Simulation summary

[r2SCAN+DMFT at 600 K with a fixed double counting] Fe2Rh3Al5 [P4/mmm], double counting: fixed, bands: r2scan, kelvin: 600: magnetic-ion character at the poorer band edge in DMFT, set to 0 if gapless or if a wide band determines the gap = 0.00 %
[r2SCAN] GaAl11 [P6/mmm]: real permittivity ε′ at 633 nm = -61, ε″(633 nm) = 15
[r2SCAN] In5Pd11 [P2/m]: Pd 4d orbital occupancy per atom = 9.4, normalized first moment of the occupied Pd 4d projected density of states about E_F = -2.66 eV, In 5s orbital occupancy per atom = 1.1, normalized first moment of the occupied In 5s projected density of states about E_F = -6.05 eV, In 5p orbital occupancy per atom = 1.9, normalized first moment of the occupied In 5p projected density of states about E_F = -3.72 eV
[r2SCAN] NiO6P2 [C2/c]: compression modulus = 101 GPa
[r2SCAN+rVV10 with HSE06 band edges] monolayer WTeSe stacked on monolayer SnSe2 (remark: this method failed a lab check: barrier for holes): valence-band offset (SnSe2 minus WTeSe) = -0.996 eV
[HSE06+SOC] CaGaO(BO3) [Ccc2], electrons: S at carrier concentration 1e+18 cm⁻³ and T = 900 K = -551 uV/K, S at carrier concentration 1e+19 cm⁻³ and T = 900 K = -354 uV/K, S at carrier concentration 1e+20 cm⁻³ and T = 900 K = -169 uV/K
[PBEsol] Be2C3 [Pnnm], +1.2% uniaxial strain along [010]: minimum optical phonon frequency ω_min at the Γ point (imaginary modes negative) = 253.8 cm^-1, average high-frequency dielectric constant = 7.550, polarization-averaged long-wavelength refractive index = 2.748
[HSE06] LaO6Sn2Ta [R-3]: ΔH_f = -2.4 eV atom⁻¹
[r2SCAN] Al2IrRh [Fm-3m]: D(E) averaged from about 0.2 eV below to about 0.2 eV above E_F = 0.305 states/eV per atom, Fermi velocity averaged over the Fermi surface = 4.646 10⁵ m/s, orientationally averaged unscreened plasma frequency = 4.736 eV, orientationally averaged ρλ figure of merit = 17.75 10⁻¹⁶ Ω m²
[r2SCAN] Ba2O5W (101) surface [Pnma]: surface energy per unit area = 0.5 J m-2
[r2SCAN+rVV10] Cl8H2NpTl [P-1]: V/N = 25 Å³/atom
[HSE06] BiZnInS4 [Imma]: optical permittivity ε_opt = 7.63, optical refractive index = 2.76, optical birefringence = 0.059, normal-incidence reflectance below the band gap = 0.219, electronic polarizability volume = 26.8 Å³ per formula unit
[r2SCAN+DMFT at 600 K with a fixed double counting] FeHfP [Pnma], double counting: fixed, bands: r2scan, kelvin: 600: magnetic-ion character at the poorer band edge in DMFT, set to 0 if gapless or if a wide band determines the gap = 0.00 %
[r2SCAN+U] Sr2YCu3O6 [P4/mmm]: maximum integrated spin magnetization within an atomic sphere = 0.59 Bohr magnetons
[r2SCAN+SOC] AsCuIn2S2 [I-4m2], free carriers (electrons) (remark: The undoped crystal's own electrons and holes change the coefficient by 10 μV/K or more up to 10¹⁸ per cm³ at 300 K, up to 10¹⁹ at 600 K and up to 10¹⁹ at 900 K, and the second set's often at heavier doping and lower temperature too. Those values hang on the overlap, and on giving electrons and holes the same relaxation time. r2SCAN can close a real gap): maximum S²σ/τ at 600 K = 2.6 ×10¹⁰ W/(m K² s), maximum S²σ/τ at 900 K = 5.7 ×10¹⁰ W/(m K² s)
[r2SCAN with HSE06 band edges] TiAs2O7 [C2/c], Al on Ti's site (remark: further charges may be stable): unpaired electron number in the q = 0 state = 1, unpaired electron number in the q = -1 state = 0.00
[r2SCAN] Sc2PdGa [P4/mmm]: lightness (L*) = 74, colour parameter a* = 4, b* (CIELAB color) = 4, chroma C* = 5
[r2SCAN+rVV10] TiPtSn(110) [F-43m]/Ga4GeO8(001) [C2/m]: work of separation = 2.51 J m-2, minimum interfacial distance = 1.76 angstrom, interfacial dipole = -0.97 eV
[HSE06+SOC] BiCa2O6Sc [P21/c], free carriers (electrons): peak τ-scaled power factor σS²/τ at 300 K under the constraint abs(S) ≥ 100 μV K⁻¹ = 6.3 ×10¹⁰ W/(m K² s)
[HSE06+SOC] C3H4AgN3 [Pna21], free carriers (electrons): S at carrier concentration 1e+18 cm⁻³ and T = 900 K = -757 uV/K, S at carrier concentration 1e+19 cm⁻³ and T = 900 K = -559 uV/K, S at carrier concentration 1e+20 cm⁻³ and T = 900 K = -361 uV/K, S at carrier concentration 1e+21 cm⁻³ and T = 900 K = -165 uV/K
[r2SCAN] HfRh3Si2 [C2/m]: Hf 5d partial density of states at the Fermi level per eV per Hf atom = 0.68, Rh 4d partial density of states at the Fermi level per eV per Rh atom = 0.44, Si 3p partial density of states at the Fermi level per eV per Si atom = 0.27
[r2SCAN+rVV10] Cu2CdSiS4(010) [Pmn21]/KrF2(101) [I4/mmm]: work of separation = 1.82 J m-2, minimum interfacial distance = 1.77 angstrom, interfacial dipole = -1.63 eV
[r2SCAN+rVV10] Tb4N2Te3 [Pnna]: valence-band separation E_v1 − E_v2 = 0.16 eV
[HSE06] AuBr3IKRb [Pm]: minimum optical phonon frequency ω_min at the Γ point (imaginary modes negative) = 35.97 cm^-1
[rev-vdW-DF2] AuPS4 [P-1]: ρ = 3.88 g/cm³, ΔE vs. competing phases = -20 meV atom⁻¹
[SevenNet-l3i5 (machine-learned potential)] Sr2PtNiO6 [R-3], -1% biaxial strain in the (11-20) plane: V/N = 13 Å³/atom
[r2SCAN] Mg2Pt9Ir [P4/mmm]: V/N = 15 Å³/atom
[r2SCAN] Ba4Ga4Pd [P42/nmc]: Ba 5p orbital occupancy per atom = 5.9, Ba 5p-band center vs. VBM (occupied states) = -14.13 eV, Pd 4d orbital occupancy per atom = 9.4, Pd 4d-band center vs. VBM (occupied states) = -3.16 eV, Ga 4s orbital occupancy per atom = 1.4, Ga 4s-band center vs. VBM (occupied states) = -5.44 eV
[r2SCAN+rVV10 with HSE06 band edges] MgSe2Zn [Pmc21], Se vacancy (VSe), on the 2a site, fractional coordinates 0, 0.17, 0.38: zero-phonon line for electron capture in charge state +1 = 1.53 eV, Franck–Condon shift for electron capture at charge +1 = 1.00 eV, ⟨ħω⟩ (e⁻ capture, initial q = +1) = 16 meV, lower-bound estimate of the Huang–Rhys parameter S for electron trapping in charge state +1 = 61.7, classical barrier for nonradiative electron capture in the +1 charge state = 0.07 eV
[r2SCAN+U shifted to the HSE06 gap] Ca6Mn7O24Sr2Ti [P1]: computed onset energy in excess of the band gap E_g = 0.27 eV, direct absorption onset at α = 10 μm⁻¹ = 2.48 eV, α_direct at λ = 589 nm = 1.2 per μm, ideal solar cell efficiency for a 0.5 μm thick absorber with direct absorption only = 18.3 %
[r2SCAN+U] CaCr3O13P3 [P21/m]: electric field gradient (EFG) V_zz at calcium nuclei = 1.53 ×10²¹ V/m², electric field gradient asymmetry η at the calcium nucleus = 0.98, Ca quadrupolar coupling constant C_Q (absolute value) = 1.51 MHz, highest-frequency Ca NQR line = 0.290 MHz
[MACE-MPA-0 (machine-learned potential)] Co2NiPd6 (100) surface [Fmmm], d_slab = 7.6 Å: surface energy per unit area = 1.7 J m-2